Ni2AuSn [Cmcm] / PBEsol / unit-cell volume 227.9 Å³ / number of atoms in the cell 16
2H-VSe2 / LDA (remark: doubtful) / unit cell volume (Z = 2) 111.3 Å³
In2Ge3N4 [P2_1/m, monoclinic] / r²SCAN / unit cell volume 1128 Å³ / number of formula units Z 8 / volume per atom 15.66 Å³
GeO2 [P6_422, hexagonal] / rigid-ion Morse (force field) / volume of the unit cell (Z = 3) 153.8 Å³